Calculated properties

| Formula | Symmetry | System | Method | Remark | Result | lab value |
|---|---|---|---|---|---|---|
| β-gallium oxide | C2/m, monoclinic | germanium substituting for gallium, crystallographic site 4i, (x, y, z) = (0.09, 0, 0.29) | DFT-HSE06 | further charges may be stable | transition level above valence band (+1/0) 4.18 eV; transition level below conduction band (+1/0) 0.03 eV | Ga2O3 (β, C2/m): defect level below the conduction band 17.5 meV (for Ge, donor), defect level below the conduction band 30 meV (for Ge, donor, Ga site, temperature-dependent Hall effect) |
| tetragonal ordered ZnSe₀.₅S₀.₅ | P4̄m2, tetragonal | zinc-site vacancy | r2SCAN with HSE06 band edges | - | transition level above valence band (+2/0) 0.23 eV; transition level below conduction band (+2/0) 2.53 eV; transition level above valence band (-1/-2) 1.27 eV; transition level below conduction band (-1/-2) 1.49 eV | - |
| CaGe2O5 | P-1 | Tb on Ca's site | DFT-HSE06 | further charges may be stable; 4f levels left out | transition level above valence band (+1/0) 4.58 eV; transition level below conduction band (+1/0) 0.04 eV | - |
| rutile SnO2 | P42/mnm | Al on Sn's site next to a vacancy of O | PBE0 | at or just beyond a band edge in HSE06 | transition level above valence band (+1/0) 3.30 eV; transition level below conduction band (+1/0) 0.25 eV | - |
| monoclinic ZrO2 | P21/c | N on O's site next to Ti on Zr's site | DFT-HSE06 | N_O–Ti_Zr(+7) may not be converged; N_O–Ti_Zr(+5) may not be converged | transition level above valence band (+7/+5) 0.34 eV; transition level below conduction band (+7/+5) 4.87 eV | - |
| Ba2GeO4 | P21/c | Cl on O's site, site 4e at 0.3 0.51 0.07 | DFT-HSE06 | - | transition level above valence band (+1/-1) 4.17 eV; transition level below conduction band (+1/-1) 1.66 eV | - |
| tetragonal Ag₂MgGeS₄ | I4̄, tetragonal | sulfur-site vacancy | DFT-HSE06 | further charges may be stable | transition level above valence band (+2/0) 0.76 eV; transition level below conduction band (+2/0) 1.67 eV | - |
| zinc telluride | - | indium substituting for zinc | r2SCAN+rVV10 with HSE06 band edges | further charges may be stable | transition level above valence band (+1/-1) 1.87 eV; transition level below conduction band (+1/-1) 0.45 eV | - |
| orthorhombic bismuth sulfide | - | sulfur-site vacancy, on the 4c site with fractional coordinates (0.21, 0.25, 0.31) | DD-RSH-CAM | further charges may be stable | transition level above valence band (+2/0) 1.58 eV; transition level below conduction band (+2/0) 0.35 eV | - |
| orthorhombic Y₂TeSe₂ | Immm, orthorhombic | zirconium substituting for yttrium | DFT-HSE06 | further charges may be stable | transition level above valence band (+1/0) 1.76 eV; transition level below conduction band (+1/0) 0.38 eV | - |
| triclinic NdMoO₄Br | P1̄, triclinic | niobium substituting for molybdenum, crystallographic site 2i, (x, y, z) = (0.27, 0.59, 0.63) | r2SCAN with HSE06 band edges | further charges may be stable; 4f levels left out | transition level above valence band (0/-1) 1.08 eV; transition level below conduction band (0/-1) 1.99 eV | - |
| rhombohedral La₆WO₁₂ | R3̄, rhombohedral | antisite tungsten on the lanthanum sublattice | DFT-HSE06 | - | transition level above valence band (0/-1) 4.10 eV; transition level below conduction band (0/-1) 0.47 eV | - |
| tetragonal AgZnVO₄ | I4̄, tetragonal | hydrogen interstitial | DFT-HSE06 | - | transition level above valence band (+1/0) 2.34 eV; transition level below conduction band (+1/0) 1.43 eV | - |
| spurrite Ca₅Si₂O₈(CO₃) | - | calcium self-interstitial | DFT-HSE06 | further charges may be stable | transition level above valence band (+2/+1) 4.17 eV; transition level below conduction band (+2/+1) 2.22 eV; transition level above valence band (+1/0) 4.21 eV; transition level below conduction band (+1/0) 2.19 eV | - |
| ZrP2O7 | Pnnm | O vacancy, site 8h at 0.2 0.93 0.27 | r2SCAN with HSE06 band edges | further charges may be stable; The perfect crystal gains by a distortion that a defect or a carrier set off in another calculation, so it is probably unstable at 0 K, and these numbers are for the undistorted form | transition level above valence band (-1/-2) 5.87 eV; transition level below conduction band (-1/-2) 0.20 eV | - |
| chalcopyrite BeSiP₂ | - | beryllium self-interstitial | DFT-HSE06 | - | transition level above valence band (+2/+1) 1.25 eV; transition level below conduction band (+2/+1) 0.62 eV; transition level above valence band (+1/0) 1.54 eV; transition level below conduction band (+1/0) 0.33 eV | - |
| massicot (lead(II) oxide) | - | carbon substituting for oxygen | DD-RSH-CAM | - | transition level above valence band (+4/+3) 0.86 eV; transition level below conduction band (+4/+3) 2.53 eV | - |
| gallium antimonide | - | antisite gallium on the antimony sublattice complexed with antisite gallium on the antimony sublattice | DFT-r2SCAN | - | transition level above valence band (-2/-3) 0.44 eV | - |
| CaAu2O4 | I41/a | Cl on O's site | r2SCAN with HSE06 band edges | - | transition level above valence band (+1/0) 2.50 eV; transition level below conduction band (+1/0) 0.85 eV; transition level above valence band (0/-1) 2.89 eV; transition level below conduction band (0/-1) 0.46 eV | - |
| monoclinic GaAl₂P₃ | Cc, monoclinic | hydrogen interstitial | r2SCAN with HSE06 band edges | - | transition level above valence band (+1/-1) 1.28 eV; transition level below conduction band (+1/-1) 1.01 eV | - |
| tetragonal rubidium niobate | P4mm, tetragonal | oxygen-site vacancy, on the 2c site with fractional coordinates (0.5, 0, 0.6) | DD-RSH-CAM | further charges may be stable | transition level above valence band (+2/+1) 4.00 eV; transition level below conduction band (+2/+1) 0.61 eV | - |
| monoclinic CaGeSiO₅ | C2/c, monoclinic | nitrogen substituting for oxygen, Wyckoff position 8f (0.19, 0.43, 0.91) | DD-RSH-CAM | - | transition level above valence band (0/-1) 3.91 eV; transition level below conduction band (0/-1) 3.77 eV | - |
| wolframite-type magnesium tungstate | - | carbon substituting for oxygen, at (x, y, z) = (0.28, 0.39, 0.06), Wyckoff 4g | DFT-HSE06 | further charges may be stable | transition level above valence band (+4/+2) 2.27 eV; transition level below conduction band (+4/+2) 2.57 eV; transition level above valence band (+2/0) 3.14 eV; transition level below conduction band (+2/0) 1.71 eV; transition level above valence band (0/-1) 3.30 eV; transition level below conduction band (0/-1) 1.55 eV | - |
| monoclinic hafnium oxide | - | nitrogen substituting for oxygen complexed with the lithium interstitial | DFT-HSE06 | N_O–Li_i(+5) may not be converged | transition level above valence band (+5/+3) 1.32 eV; transition level below conduction band (+5/+3) 4.37 eV | - |
| NiAs-type BaO | P63/mmc | K on Ba's site | DD-RSH-CAM | further charges may be stable | transition level above valence band (+1/-1) 1.32 eV; transition level below conduction band (+1/-1) 3.62 eV | - |
| columbite-type zinc metavanadate | - | antisite vanadium on the zinc sublattice | r2SCAN with HSE06 band edges | further charges may be stable | transition level above valence band (0/-1) 2.95 eV; transition level below conduction band (0/-1) 0.55 eV | - |
| non-crystalline La₂₀Al₂₀O₆₀ | - | niobium substituting for aluminum, site-averaged | DFT-HSE06 | this method failed its lab check; a learned potential made the glass | transition level above valence band (+2/+1) 3.49 eV; transition level below conduction band (+2/+1) 1.78 eV; transition level above valence band (+1/0) 4.13 eV; transition level below conduction band (+1/0) 1.14 eV; transition level above valence band (0/-1) 4.65 eV; transition level below conduction band (0/-1) 0.62 eV | - |
| monoclinic AuAsOS | P2₁, monoclinic | antisite sulfur on the arsenic sublattice, site at 0.03 0.75 0.59, multiplicity 2, Wyckoff letter a | r2SCAN with HSE06 band edges | - | transition level above valence band (+1/0) 1.43 eV; transition level below conduction band (+1/0) 1.44 eV; transition level above valence band (0/-1) 1.81 eV; transition level below conduction band (0/-1) 1.06 eV | - |
| triclinic Tl₂GeSe₃ | P1̄, triclinic | antisite selenium on the germanium sublattice | DFT-HSE06 | - | transition level above valence band (+2/0) 0.55 eV; transition level below conduction band (+2/0) 1.05 eV; transition level above valence band (0/-1) 0.79 eV; transition level below conduction band (0/-1) 0.80 eV; transition level above valence band (-1/-2) 0.81 eV; transition level below conduction band (-1/-2) 0.79 eV | - |
| LuBiO3 | Pnma | Sn on Bi's site | DD-RSH-CAM | - | transition level above valence band (+1/-1) 2.58 eV; transition level below conduction band (+1/-1) 1.91 eV | - |
| orthorhombic Cd₂ZnS₃ | Imm2, orthorhombic | indium substituting for cadmium | DD-RSH-CAM | - | transition level above valence band (+1/0) 2.93 eV; transition level below conduction band (+1/0) 0.03 eV | - |
| non-crystalline Na₂₂.₂₂Si₂₂.₂₂O₅₅.₅₆ | - | cerium substituting for silicon, site-averaged | DFT-HSE06 | this method failed its lab check; a learned potential made the glass; HSE06 spreads holes too much in silica | transition level above valence band (0/-1) 3.15 eV; transition level below conduction band (0/-1) 2.10 eV | - |